When Cl7 Cs1 K2 Sr2 [C2/m] is calculated with r2SCAN+rVV10 shifted to the HSE06 gap, the optical absorption edge at 1 μm⁻¹ (direct transitions only) is 6.20 eV, the calculated optical absorption onset relative to E$_{g}$ is 0.22 eV, the optical absorption edge at 10 μm⁻¹ (direct transitions only) is 7.32 eV, the direct absorption coefficient at 589 nm is 0.00 per μm and the maximum theoretical PV efficiency for a 0.5-micrometer-thick absorber (direct absorption only) is 0.0 %.
When MgGa9Al2 [P6/mmm] is calculated with r²SCAN, the ω$_{p}$ is 9.06 eV, the RMS Fermi velocity is 12.0 ×10⁵ m/s, the interconnect figure of merit ρλ is 7.68 ×10⁻¹⁶ Ω m², the minimum plasma frequency is 8.20 eV, the ω$_{p}$,max is 9.46 eV and the figure of merit ρλ along the optimal transport axis is 7.27 ×10⁻¹⁶ Ω m².
When As1 Ga2 In2 P3 [P3m1] is calculated with PBEsol, the heat of formation is -0.24 eV per atom.
When Mg5 Sc2 Y1 [I4/mmm] is calculated with r²SCAN (remark: metallic, and in good metals electrons carry most of the heat), the B/G ratio is 1.54, the longitudinal speed of sound is 5.76 km/s, the S-wave velocity V$_{S}$ is 3.40 km/s, the Debye velocity is 3.77 km/s, the θ$_{D}$ is 389 K and the minimum lattice thermal conductivity κ$_{min}$ is 0.84 W/m·K.